Computed values

[r²SCAN with HSE06 band edges] ordered ZnTe0.5S0.5 (Cm, #8), Al replacing Zn (Al_Zn), site 2a at 0 0 0, in the growth that favours it most: defect formation energy at the valence band maximum (q = +1) = -0.75 eV, defect formation energy at the valence band maximum (q = 0) = 1.32 eV, defect formation energy at the valence band maximum (q = -1) = 3.49 eV
[r²SCAN+rVV10] amorphous Hf70Y22Sr8 oxide (remark: a learned potential made the glass; this method failed its lab check; its conductivities tend to be low): κ at 300 K in the Allen-Feldman model = 0.807 W m⁻¹ K⁻¹, thermal diffusivity coefficient at 300 K = 0.328 mm²/s
[r²SCAN + spin-orbit coupling] FeRh2Zn (P4/mmm): spin-only magnetisation = 1.01 T
[PBEsol] MoIr intermetallic (P4/mmm, #123): softest optical mode frequency at q = 0 (negative if unstable) = 142.1 1/cm, phonon-limited in-plane resistivity ρab at 300 K = 6.730 μΩ-cm, ρph(300 K) along c = 7.113 μΩ-cm, EPC constant λ = 0.353, electron mean free path at 300 K = 12.52 nm
[HSE06] TaMn5Al4 intermetallic (P4/mmm, #123), (101) slab, 11.7 Å film (remark: doubtful): WF = 3.81 eV
[r2SCAN] Hf6ON2(10-10) surface (P-31m, #162): specific surface energy = 2.05 J/m²
[r²SCAN+rVV10] a-SiAlOxNy (Si:Al = 52:48, O:N = 80:20) (remark: a learned potential made the glass; this method failed its lab check; its conductivities tend to be low): vibrational thermal conductivity at 100 K in the Allen–Feldman model = 0.455 W m⁻¹ K⁻¹, vibrational thermal conductivity at 150 K in the Allen–Feldman model = 0.695 W m⁻¹ K⁻¹, vibrational thermal conductivity at 200 K in the Allen–Feldman model = 0.874 W m⁻¹ K⁻¹, vibrational thermal conductivity at 250 K in the Allen–Feldman model = 1.01 W m⁻¹ K⁻¹, vibrational thermal conductivity at 400 K in the Allen–Feldman model = 1.24 W m⁻¹ K⁻¹, vibrational thermal conductivity at 500 K in the Allen–Feldman model = 1.32 W m⁻¹ K⁻¹
[r2SCAN] Pd7In intermetallic (Fm-3m, #225): C11 = 206 GPa, C12 = 158 GPa, C44 = 68.9 GPa
[r2SCAN] Hf4TaN4 (hafnium tantalum nitride) (I4/m, #87): bulk modulus K = 263 GPa
[r2SCAN] Pd4Au3In intermetallic (I4/mmm, #139): C11 = 218 GPa, C12 = 104 GPa, C13 = 155 GPa, C33 = 185 GPa, C44 = 83.4 GPa, C66 = 33.8 GPa
[r2SCAN] Rb2K4Co2O5 (rubidium potassium cobalt oxide) (P4_2/mnm, #136): Néel temperature = 17 K, magnetic transition temperature (MFA) = 315 K, Curie–Weiss θ = -323 K, magnon energy bandwidth = 24 meV
[r²SCAN+rVV10] CsCd4As3 (P4/mmm): specific heat capacity at constant volume cV (T = 298 K) = 0.241 J/(g K)
[PBEsol] Mg3RuIr6ZnP6 (R-3m, #166): ΔHf = -0.60 eV per atom
[SOGGA] Ta3RhCo8 intermetallic (P2/m, #10), Zr replacing Ta (Zr_Ta) (next to 10 Co and 2 Rh), 1 in 6 (remark: doubtful: it includes the strain energy of another functional's geometry): substitution energy E_sub = 0.26 eV
[r²SCAN+rVV10] K6H4S (Cmcm, #63): atomic volume = 24.9 Å3/atom
[r2SCAN] Zr5TiGa3 intermetallic (P6_3/mcm, #193): gallium 4p occupation number per atom = 2.5, Ga 4p-band center vs. EF (occupied states) = -2.17 eV
[r2SCAN] MgZr4S8 (magnesium zirconium sulfide) (C2/m, #12): ε1 at 633 nm = 6.9, absorptive part ε2 of the complex permittivity for 633 nm light = 0.38
[r2SCAN] PbGaF5 (lead gallium fluoride) (C2/c, #15): atomic volume = 15.2 Å3/atom
[r2SCAN] Sc2CuIn8 intermetallic (P4/mmm, #123): ε2^inter(0.5 eV) = 116, ε2^inter(0.75 eV) = 60, ε2^inter(1 eV) = 51, ε2^inter(1.25 eV) = 38, ε2^inter(1.5 eV) = 35, ε2^inter(2 eV) = 28
[r²SCAN+U+rVV10] Cs2CuBrCl3 (I4mm, #107): net spin moment = 0.00 μ_B/atom
[r2SCAN] NiSi/Si(001) contact, with interfacial H: interfacial energy = 1.36 J/m²
[HSE06] NbMn4Al (F-43m): softest optical mode frequency at q = 0 (negative if unstable) = -75.66 1/cm
[HSE06] TiZr5C3 (R3): ΔHf = -0.71 eV per atom
[r²SCAN+rVV10] InNpI4 (indium neptunium iodide) (C2/c, #15): Np local moment = 3.84 Bohr magnetons
[r²SCAN+U] Sr6CuRu2O12 (strontium copper ruthenium oxide) (C2/m, #12): distance between the nearest ruthenium and oxygen atoms = 1.88 Å, distance between the nearest copper and oxygen atoms = 2.00 Å, distance between the nearest strontium and oxygen atoms = 2.41 Å
[r2SCAN] Ce2Ir3Cu intermetallic (R-3m, #166): Vzz(Cu) = -3.63 ×10²¹ V/m², EFG asymmetry parameter η at the Cu site = 0.00, magnitude of CQ(Cu) = 19.3 MHz, highest NQR transition frequency for Cu = 9.64 MHz
[WC] K2NiF4-type calcium orthogermanate, +1.5% biaxial strain in the (100) plane, other dimensions held: electron effective mass m* = 0.40 m_e
[r2SCAN] LaNi4Cu intermetallic (Cmmm, #65): hyperbolic bandwidth = 0.00 eV, average imaginary part of the interband relative permittivity (800–2500 nm) = 44
[HSE06 + spin-orbit coupling] junction between ZnO and Mg0.125Zn0.875O grown on Mg0.1875Zn0.8125O(0001): CBM of Mg0.125Zn0.875O relative to ZnO = 0.169 eV, calculated bandgap of ZnO = 2.472 eV, calculated bandgap of Mg0.125Zn0.875O = 2.743 eV
[DD-r²SCANH with spin-orbit coupling] tetraarsenic tetrasulfide (C2/c, #15): Eg^dir − Eg (DD-r2SCANH) = 0.17 eV
[r²SCAN + spin-orbit coupling] CsVP2O7 (P21/c): orbital magnetic moment of vanadium with spins along the b axis = -0.030 Bohr magnetons
[r²SCAN+U] thulium nickelate (P2_1/c, #14): distance between the nearest nickel and oxygen atoms = 1.88 Å, distance between the nearest thulium and oxygen atoms = 2.19 Å